Task: estimate the r2SCAN+rVV10 result for TlHgCl3 in Pnma.
Answer: energy of formation -1.02 eV/atom